{"compound": "SiSeS", "space_group": "P21/c", "system": "F on Se's site", "method": "r²SCAN+rVV10 with HSE06 band edges", "transition level above valence band (+1/0) [eV]": 1.58, "transition level below conduction band (+1/0) [eV]": 2.12, "transition level above valence band (0/-1) [eV]": 2.23, "transition level below conduction band (0/-1) [eV]": 1.47}